Simulation summary

* VPd6Cd (P4/mmm): r2SCAN meta-GGA E$_{hull}$ 0.0 meV per atom, cohesion energy 4.11 eV atom⁻¹, N(E$_F$) 0.62 per eV per atom, unrenormalized Sommerfeld coefficient γ$_0$ 11.60 mJ/(mol K²), D$_{calc}$ 10.99 g/cm³
* Sc6Sb2As3Te (C2/m): r2SCAN meta-GGA E$_{hull}$ 21 meV per atom, cohesion energy 4.75 eV atom⁻¹, N(E$_F$) 0.23 per eV per atom, unrenormalized Sommerfeld coefficient γ$_0$ 6.6 mJ/(mol K²), D$_{calc}$ 5.24 g/cm³, E$_{form}$ (SOC) -1.405 eV atom⁻¹